Computed values

r2SCAN gives Ag3SnBr2F6 (space group C2/m) a zz component of the Sn electric-field-gradient tensor in its principal axis system of 4.16 ×10²¹ V/m², an EFG asymmetry (Sn) of 0.61, a zz component of the Br electric-field-gradient tensor in its principal axis system of 24.9 ×10²¹ V/m², an EFG asymmetry (Br) of 0.40, a magnitude of CQ(Br) of 186 MHz and a highest-frequency Br NQR line of 95.2 MHz.
r2SCAN gives Hg2OCl (space group C2/c) (at 300 K) a κ_lat (a axis) of 1.0 W m⁻¹ K⁻¹, a LTC along the b-axis of 1.1 W m⁻¹ K⁻¹ and a κL along c of 0.99 W m⁻¹ K⁻¹.
r2SCAN+rVV10 with HSE06 band edges predicts that Ta2O5(110) grown on BaO2(001) has a valence band offset ΔEv (positive if lower in BaO2) of -0.45 eV and a conduction band offset ΔEc (positive if lower in BaO2) of 0.38 eV.
dielectric-dependent PBE0 predicts that a-Ho0.9Ta0.1O1.6 deposited on 4H-SiC (remark: a learned potential made the glass; 4f levels left out) has a calculated Eg,ins of 5.775 eV.
r2SCAN gives Ti4C3 (space group R3m) a formation energy of -0.9 eV/atom.
r2SCAN+rVV10 gives C5H14AsNO4 (space group P21) a zz component of the As electric-field-gradient tensor in its principal axis system of -8.71 ×10²¹ V/m², an EFG asymmetry (As) of 0.44, a magnitude of CQ(As) of 65.5 MHz, a highest-frequency As NQR line of 33.8 MHz, a zz component of the N electric-field-gradient tensor in its principal axis system of -2.79 ×10²¹ V/m² and an EFG asymmetry (N) of 0.90.
r2SCAN predicts that Y6Pd5Cu (space group Cmmm) has a partial DOS of Y 4d states at EF per eV and Y atom of 0.71, a partial DOS of Pd 4d states at EF per eV and Pd atom of 0.18 and a partial DOS of Cu 3d states at EF per eV and Cu atom of 0.11.
r2SCAN+rVV10 gives C2/m As2Te3(100) on P42/mbc SeO2(100) a separation work of 0.18 J/m^2, a shortest distance across the interface of 3.09 Å and an interface dipole (ID) of -0.20 eV.
HSE06 predicts that the P_{Te} defect in AgHg2GaTe4 (space group I-42m) (1/16 substitution) (remark: doubtful: it includes the strain energy of another functional's geometry) has a ΔE_sub of 1.4 eV.
r2SCAN predicts that Ti4Fe (space group I4/m) ((001) plane strained biaxially by -0.8%) (remark: without LO-TO splitting) has a top zone-centre optical mode of 288 cm^-1.
r2SCAN predicts that La dopant on the interfacial Ni site of the NiSi(100)/Si(111) contact (1.3×10¹⁴ atoms/cm²) (remark: another sort of site lies lower; an idealized interface; this method failed its lab check) has an electron Schottky barrier height of 0.24 eV and a ΦBp of 0.53 eV.
r2SCAN gives Ni2Ga2Si (space group P-3m1) a zz component of the Ni electric-field-gradient tensor in its principal axis system of 0.36 ×10²¹ V/m², an EFG asymmetry (Ni) of 0.00, a magnitude of CQ(Ni) of 1.40 MHz, a highest-frequency Ni NQR line of 0.698 MHz, a zz component of the Ga electric-field-gradient tensor in its principal axis system of -5.09 ×10²¹ V/m² and an EFG asymmetry (Ga) of 0.00.
r2SCAN+rVV10 predicts that trigonal Te (space group P3121) has a convex hull distance ΔE_hull of 0.0 meV atom⁻¹, a cohesive energy of the solid of 2.51 eV/atom and a mass density of 6.19 g/cm³. In experiments on it, the cohesive energy is 2 eV per atom and the density is 6.24 g/cm³ (hexagonal-rhombohedral, 293 K).
r2SCAN+rVV10 with HSE06 band edges gives a La10Si8O3(10-10) contact to rhombohedral MoS2(0001) (remark: this method failed a lab check: a barrier's change between two metals on one substrate) a ΦBn of 0.40 eV and a ΦBp of 1.01 eV.
r2SCAN gives ScZr3Al8 (space group R3m) an electron occupation of the 3d subshell per scandium atom of 1.9, a Sc 3d-band center vs. EF (occupied states) of -1.60 eV, an electron occupation of the 4d subshell per zirconium atom of 3.2, a Zr 4d-band center vs. EF (occupied states) of -1.78 eV, an electron occupation of the 3p subshell per aluminum atom of 2.3 and an Al 3p-band center vs. EF (occupied states) of -3.72 eV.
r2SCAN + spin-orbit coupling predicts that C8H18N10S2 (space group P-1) has a r²SCAN energy gap with spin-orbit interaction of 2.21 eV.
r2SCAN predicts that KAsF6 (space group R-3) has a convex hull distance ΔE_hull of 0.0 meV atom⁻¹, a cohesive energy of the solid of 3.77 eV/atom and a mass density of 3.43 g/cm³.
r2SCAN predicts that Sc4Sn (space group Imma) has a T_MFA of 696 K and a width of the magnon spectrum of 940 meV.
r2SCAN predicts that InTa7O19 (space group P-6c2) has a calculated direct band gap of 2.66 eV and a bandgap calculated with spin–orbit coupling (SOC) of 2.59 eV.
OFR2 predicts that L21 TmPd2Sn has a calculated Eg of 0.0 eV. Experimentally, it has a band gap of 0 eV (D0_3 (BiF3 type), a metal, no gap).
r2SCAN predicts that anti-Ruddlesden–Popper Ca4As2O (space group I4/mmm) has a magnetic moment of 0.0 Bohr magnetons per atom.
DD-r2SCANH+SOC gives Rb2Ag2TiSe4 (space group C222) (in the unit cell of K2Ag2TiSe4) a calculated Eg of 2.6 eV.
r2SCAN gives TiRh5Si (space group P4/mmm) an interband imaginary permittivity ε″ at 3 eV of 26 and an interband imaginary permittivity ε″ at 5 eV of 7.3.
r2SCAN+rVV10 gives ScAlO3(110) covered by TiSi2(010) [Fddd] a shortest distance across the interface of 1.95 Å and an interface dipole (ID) of 0.643 eV.
r2SCAN gives YAg7Al5 (space group Imm2) a volume of 17 Å³ per atom.
r2SCAN+rVV10 gives HfTi2Se6 (space group P-31m) a zz component of the Hf electric-field-gradient tensor in its principal axis system of -7.05 ×10²¹ V/m², an EFG asymmetry (Hf) of 0.00, a magnitude of CQ(Hf) of 575 MHz, a highest-frequency Hf NQR line of 123 MHz, a zz component of the Ti electric-field-gradient tensor in its principal axis system of -1.92 ×10²¹ V/m² and an EFG asymmetry (Ti) of 0.00.
r2SCAN predicts that La2Ag12Al5 (space group R-3m) has an electron occupation of the 5d subshell per lanthanum atom of 2.2, a La 5d-band center vs. EF (occupied states) of -2.02 eV, an electron occupation of the 4f subshell per lanthanum atom of 0.1, a La 4f-band center vs. EF (occupied states) of -2.17 eV, an electron occupation of the 4d subshell per silver atom of 9.8 and an Ag 4d-band center vs. EF (occupied states) of -5.14 eV.
r2SCAN predicts that Zr2TaRu (space group Imm2) has a zz component of the Ta electric-field-gradient tensor in its principal axis system of 16.6 ×10²¹ V/m², an EFG asymmetry (Ta) of 0.46, a magnitude of CQ(Ta) of 1274 MHz, a highest-frequency Ta NQR line of 267 MHz, a zz component of the Ru electric-field-gradient tensor in its principal axis system of 1.97 ×10²¹ V/m² and an EFG asymmetry (Ru) of 0.09.
r2SCAN+rVV10 predicts that a GeAsTe3(100) slab (space group P21/m) (Ge termination above Te) has a WF of 4.8 eV.
HLE16 gives GdCuO2 (space group R-3m) a magnetic moment of 1.8 Bohr magnetons per atom.
r2SCAN predicts that Hf3CdB4 (space group P3m1) has a volume of 13 Å³ per atom.
HSE06 gives Sr2CaAg3 (space group P4/mmm) a mean density of states in a window of roughly ±0.2 eV centred on EF of 0.676 states/eV per atom.